First-principles data

Q: What does PBE give for Pt$_{3}$NiCo$_{4}$B$_{4}$ (space group #38) (remark: another spin order may be lower)?
A: The total spin moment is 4.52 μB per formula unit.